CaFe2O4-type BaDy2S4 by r2SCAN+rVV10 → average electron effective mass 0.50 m_0
At1 Cl2 Li3 (Imm2, orthorhombic) by PBEsol → average electron effective mass 0.38 m_0
Au1 F5 Mg1 (P-1, triclinic) by r2SCAN → average electron effective mass 6.20 m_0
K2PbGe2Te4 (C2/m) by r2SCAN → average electron effective mass 0.22 m_0
LiErP4O12 (lithium erbium tetraphosphate) (C2/c, monoclinic) by r2SCAN → average electron effective mass 0.53 m_0
C3H10CdCl2O2S (Pna2_1, orthorhombic) by r2SCAN+rVV10 → average electron effective mass 1.10 m_0
Ga5InP4Sb2 (Pmm2) by PBEsol (remark: doubtful: the gap is so narrow that the bands may be inverted) → average electron effective mass 0.05 m_0
Ge1 Hf1 Se3 (Pnma, orthorhombic) by r2SCAN+rVV10 → average electron effective mass 0.54 m_0
In1 Mg2 O6 Sb1 (R3, rhombohedral) by optPBE-vdW → average electron effective mass 0.31 m_0
Cr1 F9 Ti2 (C2, monoclinic) by r2SCAN+U → average electron effective mass 2.10 m_0
Br2 Ge1 I2 Rb2 (I4/mmm, tetragonal), +2% (001) biaxial strain, out-of-plane dimension fixed by PBEsol → average electron effective mass 0.19 m_0
Bi2 Ca1 O4 (C2/m, monoclinic) by r2SCAN → average electron effective mass 0.51 m_0
C2 Si1 Zr1 (P3m1, trigonal) by r2SCAN (remark: doubtful) → average electron effective mass 0.26 m_0
Dy1 Se6 Tl3 Y2 (C2/m, monoclinic) by r2SCAN+rVV10 → average electron effective mass 0.77 m_0
TaNbO2I6 (Cm) by HSE06+D3(BJ) (remark: doubtful) → average electron effective mass 3.54 m_0
Eu2 Fe1 H6 (Fm-3m, cubic) by r2SCAN → average electron effective mass 1.80 m_0
Fr1 I1 O6 Sr2 (R3, rhombohedral) by r2SCAN → average electron effective mass 0.58 m_0
zircon-type yttrium vanadate by HSE06 → average electron effective mass 1.08 m_0
Ba3SrCo4O12 (Pmm2) by r2SCAN+U → average electron effective mass 21.00 m_0
CdZn7O8 (P3m1) by r2SCAN → average electron effective mass 0.17 m_0
Cd1 Mg5 S5 Se1 (P3m1, trigonal) by HSE06 → average electron effective mass 0.27 m_0
C6H8O4 (P1, triclinic), at 1 gigapascals by r2SCAN (remark: doubtful) → average electron effective mass 2.39 m_0
Br6 Cs1 Ge1 Sb1 (P312, trigonal) by PBEsol → average electron effective mass 0.62 m_0
C15H10AgN5O4 (P2_1, monoclinic) by r2SCAN+rVV10 → average electron effective mass 7.10 m_0